Calculated properties

Compound	Theory	Remark	Result
NaTaₓNb₁₋ₓO₃ (x = 0.25)/SrTiO₃ heterojunction on a (001) NaTa₀.₂₅Nb₀.₇₅O₃ substrate	a dielectric-dependent hybrid + spin-orbit coupling	this method failed a lab check: barrier for electrons	conduction band offset of the second layer with respect to the first layer 0.289 eV
InAs/In₀.₈₇₅Ga₀.₁₂₅As₀.₃₁₂₅P₀.₆₈₇₅ heterojunction on a (001) InP substrate	HSE06 + spin-orbit coupling	-	conduction band offset of the second layer with respect to the first layer 0.331 eV; valence band offset of the first layer with respect to the second layer 0.415 eV; computed Eg(first layer) 0.319 eV; computed Eg(second layer) 1.064 eV
In0.0625Al0.1875Ga0.75N/Al0.0625Ga0.9375N on GaN(0001)	HSE06 + spin-orbit coupling	-	conduction band offset of the second layer with respect to the first layer 0.0346 eV; computed Eg(first layer) 3.31 eV; computed Eg(second layer) 3.35 eV
Ge/Zn₀.₈₁₂₅Mg₀.₁₈₇₅S₀.₈₇₅Te₀.₁₂₅ heterojunction on a (110) GaAs substrate	HSE06 + spin-orbit coupling	this method failed a lab check: barrier for electrons	conduction band offset of the second layer with respect to the first layer 0.068 eV